Ba2MnIr3O12 [R-3m]
functional: DFT (r2SCAN)
magnetization: 0.096 T
DOS spin polarization at EF: -83 %

melt-quenched amorphous 37Ta₂O₅–50.7MgO–12.3HfO₂ (mol%)
functional: r2SCAN+rVV10
remark: a learned potential made the glass
specific heat capacity in the harmonic approximation at 500 K: 0.416 kJ/(kg K)
specific heat capacity in the harmonic approximation at 600 K: 0.432 kJ/(kg K)

Mn₂AuI₈ [C2/m]
functional: r2SCAN+U+rVV10
magnetization: 0.25 T
DOS spin polarization at EF: 100 %

Ti₃WN₆ [Ia3̄]
functional: DFT (r2SCAN)
ΔEf: -1.23 eV atom⁻¹

SrAg₂F₈ [I4̄]
functional: DFT (r2SCAN)
me* (DOS): 16 m₀
effective DOS Nc (T = 300 K): 1.6e+21 cm⁻³
gap to the next-higher conduction band: 0.01 eV
effective mass of holes: 29 m₀
valence band DOS mass: 27 m₀
Nv at 300 K: 3.5e+21 cm⁻³

P4̄m2 Ga₂AsP(001) [zincblende (100)]/C2/c Y₂MoO₆(100) interface
functional: r2SCAN+rVV10
work of separation: 0.742 J m-2
shortest nearest-neighbour distance across the interface: 1.96 Å
interface dipole (ID): 0.684 eV

Zn₂GeSiP₄ [I4̄], vacant zinc site (Va_Zn), site 2c at 0 0.5 0.25
functional: DD-RSH-CAM
remark: further charges may be stable
trap level Et − Ev (2+/2-): 0.50 eV
trap depth Ec − Et (2+/2-): 1.45 eV

Cr₃Fe(0001) surface [R3̄m], 4.8 Å film
functional: PBEsol+DMFT
largest persistent d-electron local moment in the paramagnet: 1.849 Bohr magnetons
largest unscreened (instantaneous) d-shell local moment: 2.421 Bohr magnetons
effective mass enhancement: 2.116

YAlI₄ [C2/m]
functional: DFT-LDA
lowest optical phonon frequency at Γ (imaginary shown as negative): 34.57 cm^-1

SrCdIn2Ge [I4mm]
functional: SevenNet-l3i5 (machine-learned potential)
remark: doubtful: it relaxed to a cell whose proportions differ from the given one's by over 8%
volume per atom: 27.4 A^3/atom

Ni₂Cu₃Al₃ [P6̄2m]
functional: DFT (r2SCAN)
colour parameter L*: 81
redness (a*): 1
b* (CIELAB color): 2
colour coordinate C* (CIELAB): 3

LiEuAsS3 [P21/c]
functional: DFT (r2SCAN)
plasma energy: 0.46 eV
square root of the mean-square Fermi velocity: 1.21 ×10⁵ m/s
ρλ: 468 ×10⁻¹⁶ Ω m²
ωp,min: 0.29 eV
maximum Drude plasma frequency: 0.65 eV
resistivity scaling figure of merit ρλ for the best axis: 269 ×10⁻¹⁶ Ω m²

PtO2 [P63mc], O vacancy, site 2a at 0 0 0.11, in equilibrium with the phases into which the crystal would decompose
functional: r2SCAN+rVV10 with HSE06 band edges
formation energy at the VBM for charge state 0: 1.79 eV
formation energy at the VBM for charge state -1: 4.08 eV
formation energy at the VBM for charge state -2: 6.98 eV

Ca₃Cu₂O₅ [Immm]
functional: DFT (r2SCAN)
hole eff. mass (b direction): 0.40 m₀
hole effective mass along c: 3.5 m₀
effective hole mass parallel to a: 40 m₀

Tm₂RuSn₂ [C2/m]
functional: r2SCAN+rVV10
volume per atom: 23.0 A^3/atom

C7H5CuN5O3 [P-1]
functional: r2SCAN+rVV10
elastic constant C11: 42.6 GPa
elastic constant C12: 20.7 GPa
elastic constant C13: 16.7 GPa
elastic constant C22: 44.8 GPa
elastic constant C23: 16.7 GPa
elastic constant C33: 26.2 GPa